DFT results

compound & space group & system & theory & remark & result \\
\hline
CoSi on a GaSb(001) substrate & - & - & r2SCAN & - & interface energy 1.44 J/m² \\
ScNH3Cl3 & P-1, No. 2 & - & HSE06 & - & electronic permittivity 2.86; refractive index 1.69; birefringence 0.083; reflectance below the gap 0.066; electronic polarisability 12.1 Å³ per formula unit \\
AgBiO2 & P21/m & - & r²SCAN+rVV10 & - & bulk modulus 53 GPa \\
a-Zr0.9Ti0.1O2 deposited on Si & - & - & dielectric-dependent PBE0 & a learned potential made the glass; this method failed its lab check & calculated insulator gap 5.526 eV \\
Al7InN2P6 & Pmm2, No. 25 & - & PBEsol & - & volume 18.0 Å³/atom \\
GaCo2Dy6 & Immm, No. 71 & - & r2SCAN & - & states at the Fermi level per eV per atom of its element (Dy 5d) 0.55; states at the Fermi level per eV per atom of its element (Co 3d) 0.43; states at the Fermi level per eV per atom of its element (Ga 4s) 0.029; states at the Fermi level per eV per atom of its element (Ga 4p) 0.27 \\
hexagonal Fe2P & - & - & r2SCAN & - & absorption of a small sphere in water (400 to 700 nm) 12 μm²/μm³; absorption of a small sphere in water (700 to 1350 nm) 3.2 μm²/μm³ \\
TiMnAl6 & P4/mmm & - & r2SCAN & - & bulk modulus 109 GPa \\
TiRh2Sn & I4/mmm & - & PBEsol & - & elastic Debye temperature 377.9 K \\
Bi4NiLa2 & P-4m2, No. 115 & - & r²SCAN+rVV10 & - & band centre from the Fermi level (filled shells, Bi 6s) -10.67 eV; electrons per atom (filled shells, Bi 6p) 3.4; band centre from the Fermi level (filled shells, Bi 6p) -2.27 eV \\
Li2MgSbS4 & I-42m, No. 121 & - & PET-OMat-S (machine-learned potential) & - & lowest optical phonon at the zone centre (negative if imaginary) 78.20 cm⁻¹ \\
SrYAuSe3 & Pnma & Se vacancy, site 4c at 0.24 0.25 0.34, in the growth that favours it most & r²SCAN+rVV10 with HSE06 band edges & further charges may be stable & formation energy with Fermi level in mid gap 1.32 eV \\